DFT results

| compound | symmetry | case | method | remark | result |
|---|---|---|---|---|---|
| Y3Ag5Al6 | Immm | - | DFT-r2SCAN | - | bulk resistivity times mean free path along the axis where the product is largest 37.9 ×10⁻¹⁶ Ω m² |
| Tb2Ti2O7 | C2/m | - | B3LYP | 4f levels left out | calculated min. direct gap 5.99 eV |
| sodium cerium neptunium telluride (Na2CeNpTe4) | P2/m, No. 10 | - | DFT-HSE06 | - | calculated min. direct gap 1.49 eV |
| copper cobalt titanium sulfide (Cu2CoTiS4) | I-42m, No. 121 | - | DFT-r2SCAN | - | formation enthalpy -0.8 eV/atom |
| GeAs | R3m, No. 160 | at 300 K | r2SCAN+rVV10 | - | a-axis κph within one 100 nm crystallite 18 W/(m K); lattice thermal conductivity along the b axis within a single 100 nm grain 18 W/(m K); intragrain lattice thermal conductivity along c for a grain size of 100 nm 0.96 W/(m K) |
| BaAg2GeTe3S | P1, No. 1 | - | r2SCAN+SOC | The undoped crystal's own electrons and holes change the coefficient by 10 μV/K or more up to 10¹⁹ per cm³ at 600 K and up to 10¹⁹ at 900 K, and the second set's often at heavier doping and lower temperature too. Those values, of which some even have their sign reversed, hang on the gap, and on giving electrons and holes the same relaxation time. r2SCAN usually makes a gap too narrow. HSE06 gives these bands a gap of 0.65 eV | intrinsic electrical conductivity in the most conductive direction divided by the relaxation time at room temperature 0.010 ×10¹⁸ per Ω m s; intrinsic electrical conductivity in the most conductive direction divided by the relaxation time at 600 K 0.32 ×10¹⁸ per Ω m s; intrinsic electrical conductivity in the most conductive direction divided by the relaxation time at 900 K 1.3 ×10¹⁸ per Ω m s; undoped conductivity-to-relaxation-time ratio in the second most conductive principal direction at room temperature 0.0070 ×10¹⁸ per Ω m s; undoped conductivity-to-relaxation-time ratio in the second most conductive principal direction at 600 K 0.23 ×10¹⁸ per Ω m s; undoped conductivity-to-relaxation-time ratio in the second most conductive principal direction at 900 K 0.93 ×10¹⁸ per Ω m s |
| tungsten rhodium boride (W2RhB2) | P4/mbm, No. 127 | - | DFT-r2SCAN | - | density of states at the Fermi energy including spin-orbit interaction 0.34 per eV per atom; E_coh (SOC) 6.84 eV/atom |
| intermetallic Ag5Au2Zn4 | C2/m, No. 12 | - | DFT-r2SCAN | - | dNN(Au–Zn) 2.67 angstrom; dNN(Zn–Zn) 2.70 angstrom; dNN(Ag–Zn) 2.72 angstrom |